Calculated properties

We ran r2SCAN+rVV10 on C₄H₄B₂N₂₀ (space group P1̄) and found that its Bader volume averaged over C sites is 9.4 Å^3, its Bader volume averaged over H sites is 4.7 Å^3, its Bader volume averaged over B sites is 1.5 Å^3 and its Bader volume averaged over N sites is 14.2 Å^3. When KNa₄CuO₂S (space group P4/mmm) is calculated with r²SCAN, the Bader volume averaged over K sites is 18.1 Å^3, the Bader volume averaged over Na sites is 10.5 Å^3, the Bader volume averaged over Cu sites is 32.8 Å^3, the Bader volume averaged over O sites is 19.5 Å^3 and the Bader volume averaged over S sites is 43.6 Å^3. When PbAc₂Br₂ (space group R3̄m) is calculated with r2SCAN+rVV10, the Bader volume averaged over Pb sites is 49.8 Å^3, the Bader volume averaged over Ac sites is 29.3 Å^3 and the Bader volume averaged over Br sites is 43.1 Å^3. We ran r2SCAN+U+rVV10 on Na₂Co₂(C₂O₄)₃·2H₂O (space group P2₁/c) and found that its Bader volume averaged over Na sites is 8.5 Å^3, its Bader volume averaged over Co sites is 9.5 Å^3, its Bader volume averaged over H sites is 1.7 Å^3, its Bader volume averaged over C sites is 5.1 Å^3 and its Bader volume averaged over O sites is 16.1 Å^3. We ran r²SCAN on Y2IrSi3 (space group Fmmm) and found that its Bader volume averaged over Y sites is 15.1 Å^3, its Bader volume averaged over Ir sites is 28.0 Å^3 and its Bader volume averaged over Si sites is 19.4 Å^3. When SrLaIn4 (space group Imm2) is calculated with r²SCAN, the Bader volume averaged over Sr sites is 20.9 Å^3, the Bader volume averaged over La sites is 27.2 Å^3 and the Bader volume averaged over In sites is 31.6 Å^3. We ran r²SCAN on Ca₂LaZn₄ (space group Immm) and found that its Bader volume averaged over Ca sites is 16.9 Å^3, its Bader volume averaged over La sites is 24.4 Å^3 and its Bader volume averaged over Zn sites is 28.9 Å^3. When Nb₁₂RuAl₃ (space group Pmmm) is calculated with r²SCAN, the Bader volume averaged over Nb sites is 17.4 Å^3, the Bader volume averaged over Ru sites is 21.1 Å^3 and the Bader volume averaged over Al sites is 15.6 Å^3.